{"compound": "BaGa2Te2S2", "space_group": "Cccm", "method": "HSE06", "ion-clamped dielectric constant": 5.75, "optical index n": 2.40, "refractive index anisotropy (Δn)": 0.472, "below-bandgap Fresnel reflectance": 0.169, "electronic contribution to the polarizability [Å³ per formula unit]": 31.6}